BaCdPF in P63mc, (21-30) surface by r2SCAN -> surface energy 0.60 J/m2
SnSO4 (001) in P-1, half a plane of O termination above S by r2SCAN+rVV10 -> outer atoms move out from slab middle (O) -0.52 Å
Sr2RhCdN in P4/mmm, +2% uniaxial strain along [001] by SevenNet-l3i5 (machine-learned potential) -> volume 23.9 Å³/atom
ZrNb2B4 in Immm by r2SCAN -> elastic constant (C44) 234 GPa, elastic constant (C55) 209 GPa, elastic constant (C66) 259 GPa
CaCr2F12 in P-1 by r2SCAN+U+rVV10 -> gap slope with pressure -20.7 meV/GPa, calculated gap slope with log volume 0.38 eV, calculated least direct gap slope with log volume 0.59 eV, log moment slope with log volume 0.02, hydrostatic bulk modulus 18.2 GPa
Ruddlesden-Popper Ba2ZrO4 in I4/mmm, -4.5% biaxial strain in the (001) plane by rVV10 -> energy relative to the unstrained cell 59.82 meV/atom, mean in-plane stress, positive in tension -13.42 GPa
Cr2Ga in P-3m1, double counting: fixed, kelvin: 600 by PBEsol+DMFT at 600 K with a fixed double counting, paramagnetic -> paramagnet's gap by DMFT 0.0 eV, mass enhancement by DMFT 1.50, electronic heat capacity coefficient γ by DMFT, per formula unit 11.5 mJ/(mol K²), paramagnet's largest lasting local moment along one axis by DMFT 0.50 μB, largest instantaneous local moment along one axis by DMFT 2.12 μB
52.7B2O3–47.3CaO glass (mol%) by r2SCAN+rVV10 (remark: a learned potential made the glass; this method failed its lab check; its conductivities tend to be low) -> Allen-Feldman thermal conductivity at 300 K 0.731 W/(m K), thermal diffusivity at 300 K 0.348 mm²/s